DFT results

r2SCAN run on hexagonal Zr3NiIrPtAl3 [#174] finished: K0 = 163 GPa
r2SCAN run on V10Os [C2/m] finished: K0 = 216 GPa